Calculations on GaSi₂P (R3m) with DFT (r2SCAN) yield an average effective mass of the heavier carrier of 0.32 m_e.

Calculations on Ba5Au2O8 (I4/mmm) with DFT (r2SCAN) yield an average effective mass of the heavier carrier of 2.06 m_e.

Calculations on ZnBe₂I₄Cl₂ (Ibam) with r²SCAN+rVV10 yield an average effective mass of the heavier carrier of 1.48 m_e and a ⟨m*⟩(heavier carrier)/⟨m*⟩(lighter carrier) of 1.26.